PBE0 gives rhombohedral B₂Ba₂MgO₆ (R3̄m, rhombohedral) an E_g (PBE0) of 7.48 eV.